Q: What does DFT (r2SCAN) give for YNi2P2 in I4/mmm?
A: The resistivity rise at 300 K is 0.38 % per K, the resistivity at 77 K is 2.3 μΩ cm, the resistivity of 8nm wire along best of three axes at 300 K is 26 μΩ cm, the current weighted mean free path at 300 K is 9.6 nm, the Drude lifetime at 300 K is 15 fs and the electronic thermal conductivity by Wiedemann Franz at 300 K is 41 W/(m K).

Q: What does DFT (r2SCAN) give for YNiSi in Pnma, orthorhombic?
A: The resistivity rise at 300 K is 0.37 % per K, the resistivity at 77 K is 6.5 μΩ cm, the resistivity of 8nm wire along best of three axes at 300 K is 38 μΩ cm, the current weighted mean free path at 300 K is 4.3 nm, the Drude lifetime at 300 K is 9.1 fs and the electronic thermal conductivity by Wiedemann Franz at 300 K is 17 W/(m K).

Task: estimate the DFT (r2SCAN) result for Mo3B2 in P4/mbm, tetragonal.
Answer: resistivity rise at 300 K 0.41 % per K, resistivity at 77 K 2.1 μΩ cm, resistivity of 8nm wire along best of three axes at 300 K 29 μΩ cm, current weighted mean free path at 300 K 4.6 nm, Drude lifetime at 300 K 6.8 fs and electronic thermal conductivity by Wiedemann Franz at 300 K 34 W/(m K)

Q: What does PBEsol + spin-orbit coupling give for Sc3RuPt2Ga3 in P-62m, hexagonal?
A: The resistivity rise at 300 K is 0.36 % per K, the resistivity at 77 K is 12 μΩ cm, the resistivity of 8nm wire along best of three axes at 300 K is 89 μΩ cm, the current weighted mean free path at 300 K is 3.5 nm, the Drude lifetime at 300 K is 8.9 fs and the electronic thermal conductivity by Wiedemann Franz at 300 K is 10 W/(m K).

Task: estimate the DFT (r2SCAN) result for Cu3Au-type ZrPt3.
Answer: resistivity rise at 300 K 0.36 % per K, resistivity at 77 K 1.9 μΩ cm, resistivity of 8nm wire along best of three axes at 300 K 44 μΩ cm, current weighted mean free path at 300 K 94 nm, Drude lifetime at 300 K 81 fs and electronic thermal conductivity by Wiedemann Franz at 300 K 66 W/(m K)